First-principles data

crystal & symmetry & method & result \\
\hline
RbOCN & No. 46 & DFT-r2SCAN & unit cell volume (16 atoms) 290.7 Å³ \\
Hg$_{3}$Se$_{2}$Te & No. 156 & DFT-PBEsol & unit cell volume 368.6 Å³; number of formula units Z 2 \\
La$_{3}$Pt$_{4}$Cu$_{4}$ & No. 71 & DFT-r2SCAN & unit cell volume (22 atoms) 427.9 Å³ \\
NaAcO$_{2}$ & No. 14 & r2SCAN+rVV10 & conventional cell volume (16 atoms) 248.3 Å³ \\